r²SCAN+D3(BJ) run on monoclinic Sn3Pt2S10 (No. 12), sheet, 2 ML finished: surface ionization energy = 6.57 eV
r2SCAN run on orthorhombic Gd3AlO6 (110) (No. 36), terminated by O over Gd, O and Al, from the bulk band edges finished: surface ionization energy = 5.28 eV
HSE06 run on tetragonal Rb2Cu2TiS4 (001) (No. 132), terminated by half a layer of Rb over 2 S, from the bulk band edges (remark: The ionisation energy lies outside the usual range, so it may be wrong) finished: surface ionization energy = 2.28 eV
r²SCAN+U run on triclinic BiMnO(AsO4) (No. 2), (010) surface plane, terminated by half a layer of O over half a layer of Bi, half a layer of Bi, half a layer of O and O, from the bulk band edges finished: surface ionization energy = 4.66 eV
HSE06 run on monoclinic C9H4FeN2O4 (10-2) (No. 14), terminated by OH over H, from the bulk band edges finished: surface ionization energy = 5.51 eV
r²SCAN+D3(BJ) run on GaAlS3 (Cmc21), sheet, 2 layers finished: surface ionization energy = 6.85 eV
HSE06 run on wurtzite BAs (P63mc), (10-10) surface, ending in BAs over BAs, from the bulk band edges finished: surface ionization energy = 4.89 eV
r2SCAN run on Sr2ZnWO6 (I4/m), (100) surface finished: surface ionization energy = 6.03 eV
HSE06 run on NaAlSe2 (I4/mcm), (100) surface, 7.5 Å film finished: surface ionization energy = 6.81 eV
r2SCAN run on V5S8 (C2/m), (100) surface, ending in S over S and 3 V, from the bulk band edges finished: surface ionization energy = 4.93 eV
HSE06 run on monoclinic C6H12N2O6P2Zn2 (001) (No. 14), terminated by Zn over O, from the bulk band edges finished: surface ionization energy = 8.17 eV
HSE06+D3 run on trigonal La2SnI2 (No. 164), sheet, 3 ML finished: surface ionization energy = 4.70 eV
r²SCAN+rVV10 run on orthorhombic Rb5TlSe4 (011) (No. 59) finished: surface ionization energy = 3.81 eV
HSE06 run on α-NiMoO4 (C2/m), (110) surface, ending in 2 O over NiO, from the bulk band edges finished: surface ionization energy = 7.50 eV
r²SCAN+rVV10 run on trigonal Mg2NiO3 (11-20) (No. 164), film 4.5 angstroms in thickness finished: surface ionization energy = 3.25 eV
r²SCAN+rVV10 run on Ba2GeSb4S10 (P42/mbc), (001) surface, ending in 2 S over Sb4S2, from the bulk band edges finished: surface ionization energy = 5.80 eV
HSE06 run on hexagonal BaTiO3 (10-10), terminated by 2 O over Ba2Ti2O2, from the bulk band edges finished: surface ionization energy = 5.56 eV
r²SCAN+rVV10 run on orthorhombic SrSn2Se3 (103) (No. 71), terminated by SrSn2Se3 over SrSn2Se3, from the bulk band edges finished: surface ionization energy = 3.78 eV
HSE06 run on tetragonal MnTi2O4 (001) (No. 88), terminated by Mn over 2 O, from the bulk band edges finished: surface ionization energy = 4.78 eV
HSE06 run on In4TeSe2S, sheet finished: ionization potential = 6.33 eV
HSE06 run on phase II CsNO3 (11-20), terminated by O (out of 3 O) over O, CsN (out of Cs3N3O2), half a layer of O and 2 O, from the bulk band edges finished: surface ionization energy = 7.14 eV
r2SCAN run on orthorhombic CaTiO3 (001) (No. 63), terminated by Ca2O2 over O, from the bulk band edges finished: surface ionization energy = 4.26 eV
LDA run on orthorhombic AgAlO2 (100), film 13.4 angstroms in thickness finished: surface ionization energy = 5.66 eV
r2SCAN run on sulvanite Cu3VS4 (100) (No. 215), terminated by half a layer of Cu over 2 S, from the bulk band edges finished: surface ionization energy = 4.53 eV